First-principles data

With hybrid DFT (HSE06), we obtain for aluminum-site lanthanum in Al25Si12.5O62.5 glass (remark: this method missed its lab check; a learned potential made the glass; HSE06 spreads holes too much in silica) a standard deviation of the vertical +1 → 0 trap level above the valence band edge, taken over sites of 0.53 eV.
With hybrid DFT (HSE06), we obtain for I on O's site in amorphous Ta2O5 (remark: this method missed its lab check; a learned potential made the glass) a standard deviation of the vertical 0 → +1 trap level above the valence band edge, taken over sites of 0.12 eV.
With hybrid DFT (HSE06), we obtain for silicon-site tin in Si33.33O66.67 glass (remark: this method missed its lab check; a learned potential made the glass; HSE06 spreads holes too much in silica; often inside a band) a standard deviation of the vertical -1 → -2 trap level above the valence band edge, taken over sites of 0.14 eV.
With hybrid DFT (HSE06), we obtain for gallium-site arsenic in Ga40O60 glass (remark: this method missed its lab check; a learned potential made the glass) a standard deviation of the vertical +1 → +2 trap level above the valence band edge, taken over sites of 0.32 eV, a standard deviation of the vertical +1 → 0 trap level above the valence band edge, taken over sites of 0.22 eV, a standard deviation of the vertical 0 → +1 trap level above the valence band edge, taken over sites of 0.20 eV and a standard deviation of the vertical -1 → 0 trap level above the valence band edge, taken over sites of 0.34 eV.
With hybrid DFT (HSE06), we obtain for an aluminum vacancy in Zr18.18Al18.18O63.64 glass (remark: this method missed its lab check; a learned potential made the glass; only 3 of 6 sites gave a value) a standard deviation of the vertical -3 → -2 trap level above the valence band edge, taken over sites of 0.08 eV.
Calculations on silicon-site lanthanum in Si40N40O20 glass with hybrid DFT (HSE06) (remark: this method missed its lab check in oxides; a learned potential made the glass; only 2 of 6 sites gave a value) yield a standard deviation of the vertical -1 → 0 trap level above the valence band edge, taken over sites of 0.03 eV.
With hybrid DFT (HSE06), we obtain for a silver interstitial in Hf18.18Si18.18O45.45N18.18 glass (remark: this method missed its lab check in oxides; a learned potential made the glass; only 2 of 6 sites gave a value) a standard deviation of the vertical +2 → +1 trap level above the valence band edge, taken over sites of 0.27 eV.
Calculations on gallium-site lead (Pb_{Ga}) in a-InGaZnO4 with hybrid DFT (HSE06) (remark: this method missed its lab check; a learned potential made the glass) yield a standard deviation of the vertical 0 → +1 trap level above the valence band edge, taken over sites of 0.27 eV and a standard deviation of the vertical -1 → 0 trap level above the valence band edge, taken over sites of 0.14 eV.
Calculations on an iron interstitial in Hf16.67Si16.67O66.67 glass with hybrid DFT (HSE06) (remark: this method missed its lab check; a learned potential made the glass) yield a standard deviation of the vertical +3 → +2 trap level above the valence band edge, taken over sites of 0.59 eV, a standard deviation of the vertical +2 → +1 trap level above the valence band edge, taken over sites of 0.25 eV, a standard deviation of the vertical +1 → +2 trap level above the valence band edge, taken over sites of 0.45 eV and a standard deviation of the vertical 0 → +1 trap level above the valence band edge, taken over sites of 0.33 eV.